crystal  space group  functional  volume of the conventional unit cell [Å³]  number of formula units Z
cubic Cu12Sb4S13  I-43m  B3LYP  1199  2